According to r2SCAN with HSE06 band edges, substitutional lanthanum on the strontium site (LaSr) in tetragonal Sr3O(CO4) (space group I4/mcm, #140) (Wyckoff position 8h (0.18, 0.68, 0), at the chemical potential limit most favourable to the defect) (remark: further charges may be stable) has a defect formation energy of the +1 charge state for E_F at the valence band edge of -2.24 eV.
According to r2SCAN+rVV10 with HSE06 band edges, Cs on Cd's site in Cs2CdSn3Se8 (space group P212121) (in the growth that favours it most) has a defect formation energy of the +3 charge state for E_F at the valence band edge of 1.04 eV, a defect formation energy of the +1 charge state for E_F at the valence band edge of 1.41 eV, a defect formation energy of the 0 charge state for E_F at the valence band edge of 2.25 eV and a defect formation energy of the -1 charge state for E_F at the valence band edge of 3.28 eV.
At the r2SCAN with HSE06 band edges level, a magnesium-on-bismuth antisite defect (MgBi) in trirutile-type Bi2MgO6 (in equilibrium with the host's decomposition products) (remark: further charges may be stable) shows a defect formation energy of the -2 charge state for E_F at the valence band edge of 6.33 eV and a defect formation energy of the -3 charge state for E_F at the valence band edge of 8.16 eV.
According to r2SCAN with HSE06 band edges, interstitial H in CuNbO3 (space group C2/m) (in the growth that favours it most) has a defect formation energy of the +1 charge state for E_F at the valence band edge of -0.51 eV, a defect formation energy of the 0 charge state for E_F at the valence band edge of 1.22 eV and a defect formation energy of the -1 charge state for E_F at the valence band edge of 3.48 eV.
According to r2SCAN+rVV10 with HSE06 band edges, interstitial H in 2H-MoTe2 (space group P63/mmc) (in the growth that favours it most) has a defect formation energy of the +1 charge state for E_F at the valence band edge of 0.47 eV, a defect formation energy of the 0 charge state for E_F at the valence band edge of 1.50 eV and a defect formation energy of the -1 charge state for E_F at the valence band edge of 2.70 eV.
According to r2SCAN with HSE06 band edges, substitutional fluorine on the sulfur site (FS) in stannite-type Cu2CdSnS4 (at the allowed chemical potentials that minimize its formation energy) has a defect formation energy of the +1 charge state for E_F at the valence band edge of 0.49 eV, a defect formation energy of the 0 charge state for E_F at the valence band edge of 1.49 eV and a defect formation energy of the -1 charge state for E_F at the valence band edge of 2.17 eV.
According to r2SCAN+rVV10 with HSE06 band edges, a palladium vacancy (VPd) in monoclinic Ta2PdS6 (space group C2/m, #12) (at the allowed chemical potentials that minimize its formation energy) (remark: further charges may be stable) has a defect formation energy of the +2 charge state for E_F at the valence band edge of 1.11 eV, a defect formation energy of the +1 charge state for E_F at the valence band edge of 1.35 eV, a defect formation energy of the 0 charge state for E_F at the valence band edge of 1.31 eV and a defect formation energy of the -2 charge state for E_F at the valence band edge of 1.90 eV.
At the r2SCAN with HSE06 band edges level, a lead vacancy (VPb) in orthorhombic Pb(OH)I (space group Pnma, #62) (in equilibrium with the host's decomposition products) shows a defect formation energy of the +2 charge state for E_F at the valence band edge of 2.14 eV, a defect formation energy of the -1 charge state for E_F at the valence band edge of 3.86 eV and a defect formation energy of the -2 charge state for E_F at the valence band edge of 4.69 eV.